First-principles data

Q: What does r2SCAN+rVV10 give for Fm-3m YSe(100) on Pmmn Cu3Ge(001)?
A: The work of separation is 1.75 J/m², the shortest distance across is 2.87 Å and the contact potential is -1.98 eV.

Q: What does r2SCAN+rVV10 give for P4/nmm SrTiN2(001) on I4/mmm Sr2TiO4(001), fit 2?
A: The work of separation is 0.587 J/m², the shortest distance across is 2.46 Å and the interface dipole is 0.301 eV.